Simulation summary

Sr2Zn2As3 in C2/m; HSE06; volume of the unit cell: 677.3 Å³; number of atoms in the cell: 28
RhCaN in P42/mmc; PBEsol; cell volume: 94.39 Å³; number of atoms in the cell: 6; volume per atom: 15.73 Å³
Nb2Ag in Fmmm; PBEsol; unit cell volume: 205.1 Å³; number of atoms in the cell: 12
MgCrMn2B4 in Pmmm; SevenNet-l3i5 (machine-learned potential); unit cell volume: 71.59 Å³; number of atoms in the cell: 8
PdTiGe in P-62m; HSE06; unit-cell volume: 138.8 Å³; number of formula units Z: 3
AuRhZr in P63/mmc; r2SCAN; unit-cell volume (6 atoms): 104.3 Å³
ThCaBr6 in Pmma; r2SCAN+D3(BJ); cell volume V: 467.6 Å³; number of atoms in the cell: 16
Al3AgCs2Te6 in C2/c; r2SCAN; conventional cell volume (96 atoms): 3584 Å³; volume per atom: 37.33 Å³
Al2Mg2Po5 in P-3m1; r2SCAN; cell volume V (9 atoms): 300.9 Å³; volume per atom: 33.43 Å³
Bi2Mg6N in Fm-3m; r2SCAN; cell volume V: 731.9 Å³; number of atoms in the cell: 36
Ho2GeBr2 in R-3m; HSE06+D3; cell volume V (hexagonal axes, 15 atoms): 406.6 Å³; volume per atom: 27.11 Å³
Li2CuF4 in Pc; r2SCAN; volume of the conventional unit cell: 141.1 Å³; number of atoms in the cell: 14; volume per atom: 10.08 Å³
Al5Ga3N7As in R3m; r2SCAN; unit cell volume (hexagonal axes, 48 atoms): 571.2 Å³
Te2As2Se in R-3m; HSE06+D3; cell volume V (hexagonal axes, Z = 3): 390.3 Å³
TeOSe in P21/m; r2SCAN+D3(BJ); volume of the conventional unit cell (6 atoms): 124.2 Å³
rock-salt LiBr in Fm-3m; r2SCAN+rVV10; volume of the unit cell: 161.0 Å³; number of formula units Z: 4; volume per atom: 20.13 Å³
Pt4Sr3BaTe4 in C2/m; HSE06; cell volume V: 649.6 Å³; number of formula units Z: 2
ZnTl2Y3 in P-3m1; PBEsol; cell volume: 148.6 Å³; number of formula units Z: 1; volume per atom: 24.76 Å³
RbCs3H4 in Pm-3m; PBEsol; volume of the conventional unit cell: 236.7 Å³; number of formula units Z: 1; volume per atom: 29.59 Å³
Ir2SrBa3O9 in P-3m1; r2SCAN; unit cell volume (Z = 1): 236.8 Å³; volume per atom: 15.79 Å³
Sn3SbO4F3 in R3; r2SCAN; volume of the conventional unit cell (hexagonal axes, 33 atoms): 590.9 Å³
InGaAs2 in I-42d; PET-MAD-S 1.6 (machine-learned potential); conventional cell volume: 407.9 Å³; number of formula units Z: 4
C10Cl8 in P21/c; PET-MAD-S 1.6+D3(BJ) (machine-learned potential); volume of the unit cell (Z = 2): 657.8 Å³
TcPbO3 in C2221; r2SCAN; unit-cell volume (Z = 8): 531.2 Å³